Calculated properties

## SiAs$_4$Se$_8$ in F$\bar{4}$3m, cubic
r²SCAN+rVV10 and r²SCAN results
effective longitudinal optical phonon frequency: 22 meV

## PtAlTaO6 in P42nm
DFT-r2SCAN results
effective longitudinal optical phonon frequency: 75 meV

## BiZrSbO$_6$ in P$\bar{3}$1c, trigonal
DFT-r2SCAN results
effective longitudinal optical phonon frequency: 57 meV

## SrZnAsO in P$\bar{3}$m1, trigonal
DFT-r2SCAN results
effective longitudinal optical phonon frequency: 44 meV

## La$_2$Pt$_2$O$_7$ in Fd$\bar{3}$m, cubic
DFT-r2SCAN results
effective longitudinal optical phonon frequency: 40 meV

## BaYAgTe3 in Cmcm
r²SCAN+rVV10 and r²SCAN results
effective longitudinal optical phonon frequency: 19 meV

## LaYS$_2$F$_2$ in P4mm, tetragonal
DFT-r2SCAN results
effective longitudinal optical phonon frequency: 43 meV